Simulation summary

When Mo3Zn (Pm-3n) is calculated with AM05, the volume of the conventional unit cell (Z = 2) is 117.4 Å³.
When trigonal CsLiSnCl6 (P312) is calculated with DFT-PBEsol, the volume of the conventional unit cell is 282.5 Å³ and the number of formula units Z is 1.
When monoclinic Ba8Mg2In (C2/m) is calculated with DFT-r2SCAN, the unit-cell volume is 1122 Å³ and the number of atoms in the cell is 22.
When tetragonal Li3TaO4 (I-42m) is calculated with DFT-HSE06, the unit-cell volume (Z = 2) is 182.8 Å³.
We ran DFT-r2SCAN on cubic ZnTe and found that its volume of the conventional unit cell is 226.0 Å³ and its number of formula units Z is 4.
When orthorhombic Sr2SnO4 (Pbam) is calculated with PBEsol+D3(BJ), the volume of the conventional unit cell is 201.4 Å³, the number of formula units Z is 2 and the volume per atom is 14.39 Å³.
When trigonal InGa2AlAs4 (P3m1) is calculated with PET-MAD-S 1.6 (machine-learned potential), the unit cell volume (8 atoms) is 193.8 Å³.
We ran DFT-HSE06 on rhombohedral Hf2InC (R3m) and found that its unit cell volume (hexagonal axes, Z = 3) is 211.9 Å³ and its volume per atom is 17.66 Å³.
When trigonal Ga5AlN2Sb4 (P3m1) is calculated with PET-OMAD-S (machine-learned potential), the cell volume V is 269.1 Å³ and the number of formula units Z is 1.
We ran DFT-r2SCAN on tetragonal YSb2O4Cl (P4/mmm) and found that its volume of the conventional unit cell (Z = 1) is 125.1 Å³.
When cubic CaC6 (Pm-3m) is calculated with DFT (LDA), the unit cell volume (7 atoms) is 58.59 Å³.
We ran DFT-r2SCAN on rhombohedral FeCrO3 (R-3) and found that its volume of the unit cell (hexagonal axes, 30 atoms) is 295.2 Å³ and its volume per atom is 9.840 Å³.
When GdAsO4 (I41/a) is calculated with DFT-PBEsol, the volume of the conventional unit cell is 285.9 Å³, the number of atoms in the cell is 24 and the volume per atom is 11.91 Å³.
When tetragonal Ra4Zr3TiO12 (P4/mmm) is calculated with DFT-r2SCAN, the cell volume is 296.4 Å³ and the number of formula units Z is 1.
We ran DFT-r2SCAN on Li2Mn3O4 (R-3m) and found that its cell volume V (hexagonal axes, 27 atoms) is 264.9 Å³.
We ran PBE+D2 on hexagonal Na3Sb (P6_3/mmc) and found that its conventional cell volume (Z = 2) is 217.3 Å³.
We ran DFT-r2SCAN on tetragonal BaLaRh2Ge2 (P4mm) and found that its volume of the unit cell is 146.1 Å³ and its number of atoms in the cell is 6.
We ran BLYP on zinc-blende CdTe and found that its conventional cell volume is 303.2 Å³, its number of atoms in the cell is 8 and its volume per atom is 37.90 Å³.
We ran EAM (force field) on tetragonal Ni3Cu (I4/mmm) and found that its unit-cell volume is 90.51 Å³ and its number of atoms in the cell is 8.
We ran DFT-PBEsol on SrCaSn (Pnma) and found that its unit cell volume is 405.5 Å³ and its number of atoms in the cell is 12.
When modified-fluorite RuO2 is calculated with optB88-vdW, the unit cell volume (12 atoms) is 115.7 Å³ and the volume per atom is 9.640 Å³.
When orthorhombic Hg3ZnSe2Te2 (Amm2) is calculated with OFR2, the volume of the conventional unit cell is 480.6 Å³ and the number of formula units Z is 2.
We ran DFT-HSE06 on tetragonal TaTi2InB (P4/mmm) and found that its unit cell volume (Z = 1) is 80.68 Å³.
We ran DFT-r2SCAN on monoclinic NbP2 (C2/m) and found that its unit-cell volume is 193.1 Å³, its number of atoms in the cell is 12 and its volume per atom is 16.09 Å³.
When rhombohedral LiCuTa2O6 (R3) is calculated with SevenNet-l3i5 (machine-learned potential), the volume of the conventional unit cell (hexagonal axes, 30 atoms) is 332.8 Å³ and the volume per atom is 11.09 Å³.
When hexagonal BP (P-6m2) is calculated with DFT (LDA), the unit cell volume is 61.98 Å³ and the number of atoms in the cell is 4.
When CsCl-type FeSi is calculated with HISS, the volume of the conventional unit cell is 19.46 Å³, the number of atoms in the cell is 2 and the volume per atom is 9.730 Å³.
When orthorhombic SbNbCS (Imm2) is calculated with SevenNet-0 (machine-learned potential) (remark: doubtful: it relaxed to a cell whose proportions differ from the given one's by over 8%), the conventional cell volume is 151.4 Å³, the number of atoms in the cell is 8 and the volume per atom is 18.92 Å³.
We ran PBEsol+D3 on orthorhombic H5NCl2 (Imm2) and found that its volume of the unit cell (16 atoms) is 199.9 Å³.
When hcp Re (P6_3/mmc) is calculated with DFT (LDA), the conventional cell volume (2 atoms) is 28.67 Å³.
When monoclinic CsRb3Na2I6 (C2/m) is calculated with r2SCAN+rVV10, the unit cell volume (24 atoms) is 1070 Å³.
We ran DFT (LDA) on V2PdCu (P4/mmm) and found that its unit cell volume is 50.05 Å³ and its number of formula units Z is 1.